DFT results

Cu2GeTe2Se in Imm2, No. 44 | r2SCAN+rVV10 | worst-axis resistivity scaling figure of merit ρ0 × λ 74.1 ×10⁻¹⁶ Ω m²
La2ScSi2 in P4/mbm, No. 127 | r2SCAN meta-GGA | worst-axis resistivity scaling figure of merit ρ0 × λ 35.4 ×10⁻¹⁶ Ω m² | transport spin polarisation 6 %
Ti2Ir3Ga2 in R-3m, No. 166 | r2SCAN meta-GGA | worst-axis resistivity scaling figure of merit ρ0 × λ 25.6 ×10⁻¹⁶ Ω m²
Ca3Ni2Ga9 in Immm, No. 71 | r2SCAN meta-GGA | worst-axis resistivity scaling figure of merit ρ0 × λ 24.0 ×10⁻¹⁶ Ω m²
ZnGa2Al2 in Ibam, No. 72 | r2SCAN meta-GGA | worst-axis resistivity scaling figure of merit ρ0 × λ 13.6 ×10⁻¹⁶ Ω m²
Sr2ZrPd3Sb4 in P-4m2, No. 115 | r2SCAN meta-GGA | worst-axis resistivity scaling figure of merit ρ0 × λ 130 ×10⁻¹⁶ Ω m²
YPt2Zn9 in I41/amd, No. 141 | r2SCAN meta-GGA | worst-axis resistivity scaling figure of merit ρ0 × λ 23.5 ×10⁻¹⁶ Ω m²
Fe2CuAl2 in R-3m | r2SCAN meta-GGA | worst-axis resistivity scaling figure of merit ρ0 × λ 42.3 ×10⁻¹⁶ Ω m²